Formula & Space group & Case & Method & Remark & Result \\
\hline
Na2Pt(OH)6 (sodium hexahydroxyplatinate) & #147 & p-type carriers & r2SCAN+SOC & The holes are so heavy that they may hop rather than move in bands, which the calculation assumes & peak thermoelectric power factor per relaxation time at room temperature 8.9 ×10¹⁰ W/(m K² s); peak thermoelectric power factor per relaxation time at 600 K 6.2 ×10¹⁰ W/(m K² s); peak thermoelectric power factor per relaxation time at 900 K 4.7 ×10¹⁰ W/(m K² s) \\
Cu2HgGeTe2S2 & Fmm2 & electrons & HSE06+SOC & - & peak thermoelectric power factor per relaxation time at room temperature 2.4 ×10¹⁰ W/(m K² s); peak thermoelectric power factor per relaxation time at 600 K 7.9 ×10¹⁰ W/(m K² s); peak thermoelectric power factor per relaxation time at 900 K 15 ×10¹⁰ W/(m K² s) \\
ZnGa2O4 & Imma & holes & r2SCAN+SOC & - & peak thermoelectric power factor per relaxation time at room temperature 23 ×10¹⁰ W/(m K² s); peak thermoelectric power factor per relaxation time at 600 K 35 ×10¹⁰ W/(m K² s); peak thermoelectric power factor per relaxation time at 900 K 45 ×10¹⁰ W/(m K² s) \\
Cu2ZrTe3 & C2/m & holes & r2SCAN+SOC & The undoped crystal's own electrons and holes change the coefficient by 10 μV/K or more up to 10¹⁹ per cm³ at 300 K, up to 10²⁰ at 600 K and up to 10²⁰ at 900 K, and the second set's often at heavier doping and lower temperature too. Those values, of which some even have their sign reversed, hang on the overlap, and on giving electrons and holes the same relaxation time. r2SCAN can close a real gap. HSE06 gives these bands a gap of 0.19 eV & peak thermoelectric power factor per relaxation time at room temperature 2.4 ×10¹⁰ W/(m K² s); peak thermoelectric power factor per relaxation time at 600 K 7.2 ×10¹⁰ W/(m K² s); peak thermoelectric power factor per relaxation time at 900 K 14 ×10¹⁰ W/(m K² s) \\
LaTeF & #194 & n-type carriers & HSE06+SOC & - & peak thermoelectric power factor per relaxation time at room temperature 2.2 ×10¹⁰ W/(m K² s); peak thermoelectric power factor per relaxation time at 600 K 6.0 ×10¹⁰ W/(m K² s); peak thermoelectric power factor per relaxation time at 900 K 15 ×10¹⁰ W/(m K² s) \\
BaAs2 & #7 & n-type carriers & r2SCAN+SOC & The undoped crystal's own electrons and holes change the coefficient by 10 μV/K or more up to 10¹⁸ per cm³ at 600 K and up to 10¹⁹ at 900 K, and the second set's often at heavier doping and lower temperature too. Those values hang on the gap, and on giving electrons and holes the same relaxation time. r2SCAN usually makes a gap too narrow. HSE06 gives these bands a gap of 0.82 eV & maximum power factor divided by relaxation time at room temperature with a Seebeck coefficient magnitude of at least 100 μV/K 3.5 ×10¹⁰ W/(m K² s); maximum power factor divided by relaxation time at 600 K with a Seebeck coefficient magnitude of at least 100 μV/K 14 ×10¹⁰ W/(m K² s) \\
BaZnB2O5 & C2 & holes & r2SCAN+SOC & - & peak thermoelectric power factor per relaxation time at room temperature 17 ×10¹⁰ W/(m K² s); peak thermoelectric power factor per relaxation time at 600 K 25 ×10¹⁰ W/(m K² s); peak thermoelectric power factor per relaxation time at 900 K 24 ×10¹⁰ W/(m K² s) \\
SrF4 & C2/m & holes & HSE06+SOC & - & peak thermoelectric power factor per relaxation time at room temperature 68 ×10¹⁰ W/(m K² s); peak thermoelectric power factor per relaxation time at 600 K 110 ×10¹⁰ W/(m K² s); peak thermoelectric power factor per relaxation time at 900 K 110 ×10¹⁰ W/(m K² s) \\
La4N2Te2Se & #12 & p-type carriers & HSE06+SOC & - & maximum power factor divided by relaxation time at room temperature with a Seebeck coefficient magnitude of at least 100 μV/K 6.7 ×10¹⁰ W/(m K² s) \\
monoclinic silver thiocyanate & - & n-type carriers & HSE06+SOC & - & peak thermoelectric power factor per relaxation time at room temperature 5.6 ×10¹⁰ W/(m K² s); peak thermoelectric power factor per relaxation time at 600 K 17 ×10¹⁰ W/(m K² s); peak thermoelectric power factor per relaxation time at 900 K 32 ×10¹⁰ W/(m K² s) \\
Ca2Ta2O7 (calcium pyrotantalate) & #12 & p-type carriers & r2SCAN+SOC & - & peak thermoelectric power factor per relaxation time at room temperature 13 ×10¹⁰ W/(m K² s); peak thermoelectric power factor per relaxation time at 600 K 21 ×10¹⁰ W/(m K² s); peak thermoelectric power factor per relaxation time at 900 K 23 ×10¹⁰ W/(m K² s) \\
cubic diamond (carbon) & - & p-type carriers & r2SCAN+SOC & - & peak thermoelectric power factor per relaxation time at room temperature 13 ×10¹⁰ W/(m K² s); peak thermoelectric power factor per relaxation time at 600 K 37 ×10¹⁰ W/(m K² s); peak thermoelectric power factor per relaxation time at 900 K 66 ×10¹⁰ W/(m K² s) \\
Zn2GeSiAs4 & #121 & n-type carriers & HSE06+SOC & - & peak thermoelectric power factor per relaxation time at room temperature 3.6 ×10¹⁰ W/(m K² s); peak thermoelectric power factor per relaxation time at 600 K 12 ×10¹⁰ W/(m K² s); peak thermoelectric power factor per relaxation time at 900 K 30 ×10¹⁰ W/(m K² s) \\
AuGaO2 & #166 & n-type carriers & r2SCAN+SOC & The undoped crystal's own electrons and holes change the coefficient by 10 μV/K or more up to 10¹⁸ per cm³ at 300 K, up to 10¹⁹ at 600 K and up to 10²⁰ at 900 K, and the second set's often at heavier doping and lower temperature too. Those values, of which some even have their sign reversed, hang on the gap, and on giving electrons and holes the same relaxation time. r2SCAN usually makes a gap too narrow. HSE06 gives these bands a gap of 0.94 eV & maximum power factor divided by relaxation time at 900 K with a Seebeck coefficient magnitude of at least 100 μV/K 13 ×10¹⁰ W/(m K² s) \\
Ba(BrO3)2·H2O & C2/c & holes & r2SCAN+SOC & The holes are so heavy that they may hop rather than move in bands, which the calculation assumes & peak thermoelectric power factor per relaxation time at room temperature 13 ×10¹⁰ W/(m K² s); peak thermoelectric power factor per relaxation time at 600 K 14 ×10¹⁰ W/(m K² s); peak thermoelectric power factor per relaxation time at 900 K 13 ×10¹⁰ W/(m K² s) \\
BaLaAuTe3 & #63 & n-type carriers & r2SCAN+SOC & The undoped crystal's own electrons and holes change the coefficient by 10 μV/K or more up to 10¹⁸ per cm³ at 900 K, and the second set's often at heavier doping and lower temperature too. Those values hang on the gap, and on giving electrons and holes the same relaxation time. r2SCAN usually makes a gap too narrow. HSE06 gives these bands a gap of 1.17 eV & peak thermoelectric power factor per relaxation time at room temperature 5.3 ×10¹⁰ W/(m K² s); peak thermoelectric power factor per relaxation time at 600 K 14 ×10¹⁰ W/(m K² s); peak thermoelectric power factor per relaxation time at 900 K 23 ×10¹⁰ W/(m K² s) \\
santite (KB5O6(OH)4·2H2O) & - & n-type carriers & r2SCAN+SOC & - & peak thermoelectric power factor per relaxation time at room temperature 3.2 ×10¹⁰ W/(m K² s); peak thermoelectric power factor per relaxation time at 600 K 9.1 ×10¹⁰ W/(m K² s); peak thermoelectric power factor per relaxation time at 900 K 16 ×10¹⁰ W/(m K² s) \\
RbHoSe2 & #166 & n-type carriers & r2SCAN+SOC & - & peak thermoelectric power factor per relaxation time at room temperature 12 ×10¹⁰ W/(m K² s); peak thermoelectric power factor per relaxation time at 600 K 34 ×10¹⁰ W/(m K² s); peak thermoelectric power factor per relaxation time at 900 K 61 ×10¹⁰ W/(m K² s) \\
byströmite (magnesium antimonate) & - & n-type carriers & r2SCAN+SOC & - & peak thermoelectric power factor per relaxation time at 600 K 6.3 ×10¹⁰ W/(m K² s); peak thermoelectric power factor per relaxation time at 900 K 11 ×10¹⁰ W/(m K² s) \\
hexagonal sodium bismuthide & #194 & p-type carriers & r2SCAN+SOC & The undoped crystal's own electrons and holes change the coefficient by 10 μV/K or more up to 10¹⁹ per cm³ at 300 K, up to 10²⁰ at 600 K and up to 10²⁰ at 900 K, and the second set's often at heavier doping and lower temperature too. Those values, of which some even have their sign reversed, hang on the gap, and on giving electrons and holes the same relaxation time. r2SCAN can close a real gap & maximum power factor divided by relaxation time at room temperature with a Seebeck coefficient magnitude of at least 100 μV/K 4.0 ×10¹⁰ W/(m K² s) \\
Cu4SnP10 & #160 & n-type carriers & r2SCAN+SOC & The undoped crystal's own electrons and holes change the coefficient by 10 μV/K or more up to 10¹⁹ per cm³ at 900 K, and the second set's often at heavier doping and lower temperature too. Those values hang on the gap, and on giving electrons and holes the same relaxation time. r2SCAN usually makes a gap too narrow. HSE06 gives these bands a gap of 1.04 eV & maximum power factor divided by relaxation time at room temperature with a Seebeck coefficient magnitude of at least 100 μV/K 7.7 ×10¹⁰ W/(m K² s); maximum power factor divided by relaxation time at 600 K with a Seebeck coefficient magnitude of at least 100 μV/K 36 ×10¹⁰ W/(m K² s) \\
Ba2SrSeO6 & #225 & n-type carriers & r2SCAN+SOC & - & maximum power factor divided by relaxation time at room temperature with a Seebeck coefficient magnitude of at least 100 μV/K 3.0 ×10¹⁰ W/(m K² s); maximum power factor divided by relaxation time at 600 K with a Seebeck coefficient magnitude of at least 100 μV/K 26 ×10¹⁰ W/(m K² s) \\
GaSe2 & #1 & n-type carriers & r2SCAN+SOC & The undoped crystal's own electrons and holes change the coefficient by 10 μV/K or more up to 10¹⁸ per cm³ at 900 K, and the second set's often at heavier doping and lower temperature too. Those values hang on the gap, and on giving electrons and holes the same relaxation time. r2SCAN usually makes a gap too narrow. HSE06 gives these bands a gap of 1.57 eV & peak thermoelectric power factor per relaxation time at room temperature 15 ×10¹⁰ W/(m K² s); peak thermoelectric power factor per relaxation time at 600 K 48 ×10¹⁰ W/(m K² s); peak thermoelectric power factor per relaxation time at 900 K 86 ×10¹⁰ W/(m K² s) \\
tetragonal strontium hafnate & - & n-type carriers & HSE06+SOC & - & peak thermoelectric power factor per relaxation time at room temperature 7.4 ×10¹⁰ W/(m K² s); peak thermoelectric power factor per relaxation time at 600 K 25 ×10¹⁰ W/(m K² s); peak thermoelectric power factor per relaxation time at 900 K 51 ×10¹⁰ W/(m K² s) \\